Simulation summary

Formula  Space group  System  Theory  Remark  Result
Ba2GeTe2Se2  P21/m  -  HSE06 hybrid DFT  -  theoretical least direct gap 1.57 eV; theoretical band gap with spin-orbit coupling 1.41 eV; theoretical least direct gap with spin-orbit coupling 1.43 eV
GaSc₂Fe₄MnY₈O₂₄  I4₁, #80  -  r2SCAN meta-GGA  -  shear modulus 65 GPa; Young's modulus 170 GPa
Ba₂US₅H  Cmc2₁, #36  -  r2SCAN+rVV10  -  energy above hull 10 meV/atom; cohesive energy 4.90 eV/atom; density 4.90 g/cm³; formation energy with spin-orbit coupling -1.781 eV/atom
ZrCuF₆  P-1, #2  at a temperature of 300 K  r2SCAN meta-GGA  -  cubic forces at classical thermal displacements percent of harmonic 22; four phonon percent of heat carrying phonons scattering 17; tunnelling percent of conductivity 21
Ca3MoO6  R-3  neutral Ca vacancy, Ca-rich  r2SCAN meta-GGA  -  change of net moment 0.0 μB
Ga₂Zn₃Se₆  R3, #146  -  HSE06 hybrid DFT  -  theoretical band gap 2.23 eV
4H SiC(10-10) covered by tetragonal BaAu₂O₄(100)  -  -  r2SCAN+rVV10 with HSE06 band edges  -  valence offset (film less substrate) -0.70 eV; conduction offset (film less substrate) -0.84 eV
SrCoP₂O₈  C2/m, #12  -  r2SCAN + SOC  -  orbital moments (spins along [1 0 −3], Co) 0.037 μB; orbital moments (spins along b, Co) 0.007 μB
MgTmTbS₄  Imma, #74  -  HSE06 hybrid DFT  4f levels left out  theoretical band gap 2.75 eV
RbTcO4  Pbcn  -  HSE06 hybrid DFT  -  theoretical least direct gap 4.92 eV
Mo₅Bi₁₄O₃₆  C2, #5  O-site vacancy, on the 4c site with fractional coordinates (0.12, 0.78, 0.02)  DD-RSH-CAM  further charges may be stable  transition level above valence band (+2/+1) 3.21 eV; transition level below conduction band (+2/+1) 1.10 eV
BiAg₃Te₃  R-3, #148  -  r2SCAN+rVV10  -  elastic constant (C11) 55.6 GPa; elastic constant (C12) 29.4 GPa; elastic constant (C13) 27.5 GPa; elastic constant (C33) 68.8 GPa; elastic constant (C44) 16.6 GPa; elastic constant (C14) 2.1 GPa
Ru2AlGe  P4/mmm  -  r2SCAN meta-GGA  -  interband ε2 (0.5 eV) 21; interband ε2 (0.75 eV) 6.0; interband ε2 (1 eV) 3.1; interband ε2 (1.25 eV) 2.0; interband ε2 (1.5 eV) 2.2; interband ε2 (2 eV) 6.9
ordered K₀.₅Na₀.₅MnCl₃  C2/c, #15  -  r2SCAN+U+rVV10 shifted to the HSE06 gap  -  refractive index at long wavelengths 1.62; electronic permittivity 2.63; refractive index at 589 nm 1.64; birefringence at long wavelengths 0.016; birefringence at 589 nm 0.018; Abbe number 41
lizardite (Mg₃Si₂O₉H₄)  P31m, #157  at a temperature of 300 K  r2SCAN+rVV10  -  median speed (heat carriers) 4.5 km/s
ZrO2  Pca21  Ta on Zr's site  HSE06 hybrid DFT  -  zero phonon line (hole capture at charge 0) 4.64 eV; relaxation energy (hole capture at charge 0) 0.92 eV; mean phonon energy (hole capture at charge 0) 78 meV; lower bound on the Huang Rhys factor (hole capture at charge 0) 11.8; classical barrier to nonradiative capture (hole capture at charge 0) 3.74 eV; emission peak if radiative (hole capture at charge 0) 3.72 eV
Pd₅P₂  C2/c, #15  -  r2SCAN meta-GGA  -  shear modulus 32.2 GPa; Young's modulus 90.4 GPa; Poisson ratio 0.40; density 9.46 g/cm³; hydrostatic bulk modulus 153 GPa; universal anisotropy index 2.9
SrZnO2  Pnma  -  r2SCAN meta-GGA  -  hydrostatic bulk modulus 103 GPa
RuRb₂O₄(101) slab  Pnma, #62  outermost layer 2 O, subsurface Rb  r2SCAN meta-GGA  -  moment within spheres of topmost atoms (Ru) 0.79 μB
IrSiS  P21/c  -  r2SCAN meta-GGA  -  hole mass (at 5° from the normal to the bc plane) 1.1 m_e; hole mass (across that direction) 0.32 m_e
Al₅AgTe₈  F-43m, #216  -  r2SCAN + SOC  -  valence spin splitting 3 meV; conduction spin splitting 0.00 meV
VB  I41/amd  -  r2SCAN meta-GGA  -  mean Bader basin volume (V) 8.9 Å³; mean Bader basin volume (B) 9.0 Å³
non-crystalline 60Ta₂O₅-24TiO₂-16BaO (mol%)  -  -  r2SCAN+rVV10  a learned potential made the glass; this method failed its lab check; its conductivities tend to be low  Allen-Feldman thermal conductivity (100 K) 0.349 W/(m K); Allen-Feldman thermal conductivity (150 K) 0.471 W/(m K); Allen-Feldman thermal conductivity (200 K) 0.559 W/(m K); Allen-Feldman thermal conductivity (250 K) 0.623 W/(m K); Allen-Feldman thermal conductivity (400 K) 0.732 W/(m K); Allen-Feldman thermal conductivity (500 K) 0.768 W/(m K)
AgGa3As2Se2  P-4m2  -1.2% biaxial strain in the (110) plane  GGA-PBEsol  -  lowest optical phonon at the zone centre (negative if imaginary) 30.61 cm⁻¹
GdCuO2  R-3m  -  r2SCAN meta-GGA  -  energy above hull 22 meV/atom; cohesive energy 5.90 eV/atom; density 6.56 g/cm³
Sr2BiTe  Cmcm  -  r2SCAN+rVV10  -  nearest neighbours (Sr–Te) 3.28 Å; nearest neighbours (Sr–Bi) 3.37 Å
2H-MoSe₂  -  Br replacing Se  HSE06 hybrid DFT  -  transition level above valence band (+1/0) 0.96 eV; transition level below conduction band (+1/0) 0.45 eV; transition level above valence band (0/-1) 1.40 eV; transition level below conduction band (0/-1) 0.02 eV
cinnabar-type HgSe  P3₂21, #154  -  r2SCAN+rVV10  -  vibrational free energy (50 K) 17 meV/atom; vibrational free energy (100 K) 7 meV/atom; vibrational free energy (200 K) -27 meV/atom; vibrational free energy (298 K) -72 meV/atom; vibrational free energy (600 K) -256 meV/atom; vibrational free energy (1000 K) -559 meV/atom
Mn  C2/m, #12  -  r2SCAN + SOC  -  magnetic anisotropy constant 0.52 MJ/m³; magnetic anisotropy energy 0.047 meV per magnetic atom
GaIr₆Ta  Fm-3m, #225  -  r2SCAN meta-GGA  -  bulk modulus 325 GPa
TaNiS3  P21/m  -  r2SCAN+rVV10  metallic, and in good metals electrons carry most of the heat  bulk over shear modulus 1.65; longitudinal sound speed 3.67 km/s; transverse sound speed 2.12 km/s; mean sound speed 2.36 km/s; Debye temperature 264 K; minimum lattice thermal conductivity 0.62 W/(m K)
W6PtAl  Pm-3  -  HSE06 hybrid DFT  doubtful  density of states within about 0.2 eV of the Fermi level 0.239 states/eV per atom